Compound & Space group & System & Method & Remark & Result \\
\hline
rhombohedral VSrO$_3$F & R3 & - & r2SCAN meta-GGA & - & formation energy -3.16 eV per atom \\
triclinic indium tin oxide (In$_4$Sn$_3$O$_{12}$) & P1 & Mg dopant on an In site, site 1a at 0.53 0.29 0.18 & r2SCAN with HSE06 band edges & - & zero phonon line (electron capture at charge 0) 1.60 eV; relaxation energy (electron capture at charge 0) 1.03 eV; mean phonon energy (electron capture at charge 0) 51 meV; lower bound on the Huang Rhys factor (electron capture at charge 0) 20.0; classical barrier to nonradiative capture (electron capture at charge 0) 0.08 eV \\
SrBi2ZrO6 & R3 & holes & HSE06 + SOC & The holes are so heavy that they may hop rather than move in bands, which the calculation assumes & Seebeck coefficient at 600 K (doping 1e+18 per cm³) 785 μV/K; Seebeck coefficient at 600 K (doping 1e+19 per cm³) 587 μV/K; Seebeck coefficient at 600 K (doping 1e+20 per cm³) 388 μV/K; Seebeck coefficient at 600 K (doping 1e+21 per cm³) 186 μV/K \\
tetragonal palladium indium selenide (Pd$_{17}$In$_4$Se$_4$) & I4/m & - & r2SCAN meta-GGA & - & bulk modulus 106 GPa \\
trigonal thallium zinc rhodium iodide (TlZnRhI$_6$) & P312 & - & PET-MAD-S 1.6 (machine-learned potential) & - & formation energy -0.64 eV per atom \\
orthorhombic rubidium silver antimonide (Rb$_2$AgSb) & Cmcm & - & r2SCAN+rVV10 & - & vibrational free energy (50 K) 12 meV/atom; vibrational free energy (100 K) 1 meV/atom; vibrational free energy (200 K) -37 meV/atom; vibrational free energy (298 K) -86 meV/atom; vibrational free energy (600 K) -282 meV/atom; vibrational free energy (1000 K) -603 meV/atom \\
tetragonal Ti-Pd-Zn compound TiPd$_4$Zn$_3$ & I4/mmm & - & r2SCAN meta-GGA & - & unscreened plasma energy of free electrons 2.74 eV; least unscreened plasma energy over polarisations 2.20 eV; lowest plasmon 11.73 eV; sunlight absorbed by an opaque piece 40 %; daylight through a 10 nm film 13 %; width of hyperbolic range 0.00 eV \\
rhombohedral strontium niobium oxide (Sr$_3$Nb$_2$O$_8$) & R$\bar{3}$m & holes in the valence band & r2SCAN + SOC & - & Seebeck coefficient at 900 K (doping 1e+18 per cm³) 865 μV/K; Seebeck coefficient at 900 K (doping 1e+19 per cm³) 666 μV/K; Seebeck coefficient at 900 K (doping 1e+20 per cm³) 468 μV/K; Seebeck coefficient at 900 K (doping 1e+21 per cm³) 270 μV/K \\